Computed values

At the vdW-DF3-opt2 level, AlAsTe (Pnma, #62) shows a unit cell volume of 328.7 Å³, a number of formula units Z of 4 and a volume per atom of 27.39 Å³.
At the DFT-r2SCAN level, Zr4N5 (I4/m, #87) shows a unit cell volume of 235.1 Å³ and a number of atoms in the cell of 18.
At the MACE-MPA-0 (machine-learned potential) level, Nb (Im-3m, #229) shows a unit cell volume of 36.50 Å³ and a number of atoms in the cell of 2.
According to r2SCAN+rVV10, Na4ZrSe4 (P42/nmc) has a unit cell volume of 486.5 Å³ and a number of formula units Z of 2.
At the MACE-MPA-0 (machine-learned potential) level, TiSiC2 (P3m1) shows a unit cell volume of 46.79 Å³, a number of formula units Z of 1 and a volume per atom of 11.70 Å³.
According to DFT-PBEsol, Mo3IrRhAl3 (P3m1, #156) has a unit cell volume of 123.5 Å³ and a number of formula units Z of 1.
According to DFT-PBEsol, chalcopyrite-type ZnSiP2 has a unit cell volume (Z = 4) of 299.8 Å³ and a volume per atom of 18.74 Å³.
At the r2SCAN+rVV10 level, C14H16N2O4 (Pc, #7) shows a unit cell volume of 643.0 Å³ and a number of formula units Z of 2.